Computed values

1. tantalum pentoxide (100) with a lead(001) overlayer: r2SCAN+rVV10 with HSE06 band edges electron barrier height 0.41 eV
2. bct indium(110) on top of cubic rubidium auride oxide (110): r2SCAN+rVV10 with HSE06 band edges (remark: this method failed a lab check: a barrier's change between two metals on one substrate) electron barrier height 0.101 eV, hole barrier height 0.872 eV
3. amorphous Sc0.6La0.4O1.5 on monolayer MoS2: r2SCAN with hybrid band edges (remark: a learned potential made the glass; this method failed its lab check) ΔEc (Sc0.6La0.4O1.5 relative to MoS2) 3.569 eV, ΔEv (barrier for holes) -0.037 eV
4. delafossite PtCoO2(0001) on top of orthorhombic Si2CN4(100): r2SCAN+rVV10 with HSE06 band edges (remark: this method failed a lab check: a barrier's change between two metals on one substrate) electron barrier height 3.34 eV, hole barrier height 2.43 eV
5. orthorhombic IrGe(001) on top of cubic calcium oxide (100): r2SCAN+rVV10 with HSE06 band edges (remark: this method failed a lab check: a barrier's change between two metals on one substrate) electron barrier height 2.23 eV, hole barrier height 3.09 eV
6. titanium digermanide/AlGaSb2(001) Schottky junction: r2SCAN with HSE06 band edges (remark: this method failed a lab check: a barrier's change between two contacts on one III–V crystal; this method failed a lab check: a barrier's change between two nitrides or other such compounds on Si or Ge) electron barrier height 0.43 eV, hole barrier height 0.41 eV
7. titanium diselenide contact to monolayer zirconium trisulfide: r2SCAN+rVV10 with HSE06 band edges (remark: this method failed a lab check: a barrier's change between two contacts, against spectra) electron barrier height 0.789 eV, hole barrier height 1.235 eV
8. Ir(111) on Al2O3(01−12) (corundum structure): r2SCAN+rVV10 with HSE06 band edges electron barrier height 4.56 eV
9. titanium disilicide (010) [Cmcm] on top of cubic boron phosphide (110): r2SCAN+rVV10 with HSE06 band edges (remark: this method failed a lab check: a barrier's change between two metals on one substrate) electron barrier height 1.34 eV, hole barrier height 0.607 eV
10. Re(0001) on Hf-ended SrHfO3(101) (orthorhombic perovskite structure): r2SCAN+rVV10 with HSE06 band edges electron barrier height 2.43 eV
11. MgCu2-type HfMo2(110) on top of orthorhombic perovskite gadolinium orthogallate (100): r2SCAN+rVV10 with HSE06 band edges (remark: this method failed a lab check: a barrier's change between two metals on one substrate; 4f levels left out) electron barrier height 2.31 eV, hole barrier height 3.51 eV
12. cubic scandium trialuminide (100) on top of rhombohedral indium monoselenide (0001): r2SCAN+rVV10 with HSE06 band edges (remark: this method failed a lab check: a barrier's change between two metals on one substrate) electron barrier height 0.22 eV, hole barrier height 0.91 eV
13. bismuth/indium phosphide (100) Schottky junction: r2SCAN with HSE06 band edges (remark: this method failed a lab check: a barrier's change between two contacts on one III–V crystal; this method failed a lab check: a barrier's change between two nitrides or other such compounds on Si or Ge) electron barrier height 0.440 eV, hole barrier height 0.897 eV
14. cubic praseodymium dihydride (111) on top of cubic ruthenium monosilicide (100): r2SCAN+rVV10 with HSE06 band edges (remark: this method failed a lab check: a barrier's change between two metals on one substrate; 4f levels left out) electron barrier height 0.44 eV, hole barrier height 0.26 eV
15. polar orthorhombic hafnia-type hafnium oxide (110) with a gallium(010) overlayer: r2SCAN+rVV10 with HSE06 band edges electron barrier height 2.21 eV
16. scandium disilicate (111) with a cobalt(0001) overlayer: r2SCAN+rVV10 with HSE06 band edges electron barrier height 2.48 eV